Y$_{8}$Sn$_{3}$AsTe$_{4}$ [R$\bar{3}$m, no. 166] by r2SCAN+rVV10 → Te 5p partial density of states at the Fermi level per eV per Te atom 0.053
NbNi$_{6}$Cu [P$\bar{6}$m2, no. 187] by r2SCAN → imaginary part of the dielectric constant due to interband transitions at 0.5 eV 131, imaginary part of the dielectric constant due to interband transitions at 0.75 eV 77, imaginary part of the dielectric constant due to interband transitions at 1 eV 54, imaginary part of the dielectric constant due to interband transitions at 1.25 eV 44, imaginary part of the dielectric constant due to interband transitions at 1.5 eV 39, imaginary part of the dielectric constant due to interband transitions at 2 eV 31
film of RbErS$_{2}$ (0001) on Ta$_{3}$N$_{5}$ (001) by r2SCAN+rVV10 → work of separation 0.256 J/m^2, smallest cross-interface atomic separation 3.28 angstrom, interface dipole -1.68 eV
Zn2TiO4 [Imma] by r2SCAN + SOC → undoped electrical conductivity over relaxation time at 900 K 5.9e-05 ×10¹⁸ per Ω m s
GeSb$_{2}$Te$_{4}$ [R3m, no. 160], Sn substitutional on Sb, Wyckoff site 3a, x = 0, y = 0, z = 0.48 by HSE06 → (0/-1) acceptor level above the valence band 0.00 eV, (0/-1) acceptor level below the conduction band 0.40 eV
zinc-blende CoO by r2SCAN+U+rVV10 → calculated lowest direct bandgap 1.53 eV
Mg$_{2}$Pt$_{8}$Sb [P4/mmm, no. 123] by r2SCAN → energy width ΔE of the hyperbolic window 0.00 eV, absorptive part ε$_{2}$ of the interband dielectric function averaged from 800 to 2500 nm 44
Fe$_{3}$Co$_{4}$Rh [P4/mmm, no. 123] by r2SCAN → bulk modulus B 202 GPa